Computed values

- Nb₃U (P2₁/m): r²SCAN cell volume V (32 atoms) 590.4 Å³
- Ba₄TeI₄ (C2/m): GGA-PBEsol cell volume V (18 atoms) 791.7 Å³
- VGeBi (I4mm): r²SCAN unit cell volume (6 atoms) 117.0 Å³, volume per atom 19.51 Å³
- AlCuNiIr (F-43m): r²SCAN unit-cell volume (16 atoms) 197.6 Å³